Computed values

We ran HSE06 + SOC on conduction electrons in SrCuNb2O6F (I-4m2) and found that its Seebeck coefficient at 300 K (doping 1e+18 per cm³) is -537 μV/K, its Seebeck coefficient at 300 K (doping 1e+19 per cm³) is -340 μV/K, its Seebeck coefficient at 300 K (doping 1e+20 per cm³) is -151 μV/K and its Seebeck coefficient at 300 K (doping 1e+21 per cm³) is -23 μV/K.

We ran r2SCAN + SOC on holes in Mg3Ga2Se6 (R3) and found that its Seebeck coefficient at 300 K (doping 1e+18 per cm³) is 620 μV/K, its Seebeck coefficient at 300 K (doping 1e+19 per cm³) is 422 μV/K, its Seebeck coefficient at 300 K (doping 1e+20 per cm³) is 227 μV/K and its Seebeck coefficient at 300 K (doping 1e+21 per cm³) is 63 μV/K.

When conduction electrons in B1 NaI is calculated with r2SCAN + SOC, the Seebeck coefficient at 300 K (doping 1e+18 per cm³) is -330 μV/K, the Seebeck coefficient at 300 K (doping 1e+19 per cm³) is -149 μV/K and the Seebeck coefficient at 300 K (doping 1e+20 per cm³) is -40 μV/K.

We ran HSE06 + SOC on conduction electrons in Ag2CdGeTe2Se2 (Fmm2) and found that its Seebeck coefficient at 300 K (doping 1e+18 per cm³) is -180 μV/K, its Seebeck coefficient at 300 K (doping 1e+19 per cm³) is -63 μV/K and its Seebeck coefficient at 300 K (doping 1e+20 per cm³) is -40 μV/K.

When conduction electrons in CsDyS2 (P6_3/mmc) is calculated with r2SCAN + SOC, the Seebeck coefficient at 300 K (doping 1e+18 per cm³) is -516 μV/K, the Seebeck coefficient at 300 K (doping 1e+19 per cm³) is -319 μV/K, the Seebeck coefficient at 300 K (doping 1e+20 per cm³) is -141 μV/K and the Seebeck coefficient at 300 K (doping 1e+21 per cm³) is -33 μV/K.

When hole carriers in β-BaHf(PO4)2 is calculated with HSE06 + SOC (remark: The holes are so heavy that they may hop rather than move in bands, which the calculation assumes), the Seebeck coefficient at 300 K (doping 1e+18 per cm³) is 805 μV/K, the Seebeck coefficient at 300 K (doping 1e+19 per cm³) is 606 μV/K, the Seebeck coefficient at 300 K (doping 1e+20 per cm³) is 408 μV/K and the Seebeck coefficient at 300 K (doping 1e+21 per cm³) is 211 μV/K.

When hole carriers in Ag2PdF6 (P4_2/mnm) is calculated with r2SCAN + SOC (remark: The undoped crystal's own electrons and holes change the coefficient by 10 μV/K or more up to 10¹⁸ per cm³ at 600 K and up to 10²⁰ at 900 K, and the second set's often at heavier doping and lower temperature too. Those values, of which some even have their sign reversed, hang on the gap, and on giving electrons and holes the same relaxation time. r2SCAN usually makes a gap too narrow; The holes are so heavy that they may hop rather than move in bands, which the calculation assumes), the Seebeck coefficient at 300 K (doping 1e+18 per cm³) is 790 μV/K, the Seebeck coefficient at 300 K (doping 1e+19 per cm³) is 592 μV/K, the Seebeck coefficient at 300 K (doping 1e+20 per cm³) is 394 μV/K and the Seebeck coefficient at 300 K (doping 1e+21 per cm³) is 202 μV/K.

We ran HSE06 + SOC on hole carriers in fcc ScH3 and found that its Seebeck coefficient at 300 K (doping 1e+18 per cm³) is -8 μV/K, its Seebeck coefficient at 300 K (doping 1e+19 per cm³) is -8 μV/K, its Seebeck coefficient at 300 K (doping 1e+20 per cm³) is -7 μV/K and its Seebeck coefficient at 300 K (doping 1e+21 per cm³) is -4 μV/K.

When holes in CdZnTe2 (Cm) is calculated with r2SCAN + SOC, the Seebeck coefficient at 300 K (doping 1e+18 per cm³) is 410 μV/K, the Seebeck coefficient at 300 K (doping 1e+19 per cm³) is 231 μV/K, the Seebeck coefficient at 300 K (doping 1e+20 per cm³) is 112 μV/K and the Seebeck coefficient at 300 K (doping 1e+21 per cm³) is 30 μV/K.

We ran r2SCAN + SOC on conduction electrons in L12 YAl3 (remark: The undoped crystal's own electrons and holes change the coefficient by 10 μV/K or more up to 10²¹ per cm³ at 300 K, up to 10²¹ at 600 K and up to 10²¹ at 900 K, and the second set's often at heavier doping and lower temperature too. Those values hang on the overlap, and on giving electrons and holes the same relaxation time. r2SCAN can close a real gap. HSE06 gives these bands no gap) and found that its Seebeck coefficient at 300 K (doping 1e+18 per cm³) is 0 μV/K, its Seebeck coefficient at 300 K (doping 1e+19 per cm³) is 0 μV/K, its Seebeck coefficient at 300 K (doping 1e+20 per cm³) is 0 μV/K and its Seebeck coefficient at 300 K (doping 1e+21 per cm³) is 0 μV/K.